With r²SCAN, we obtain for Y2Pd9Ag [P4/mmm] a density of states at the Fermi level of 0.80 per eV per atom. Calculations on Sm3Co4Ge13 [Pm-3n] with r²SCAN yield a density of states at the Fermi level of 0.29 per eV per atom.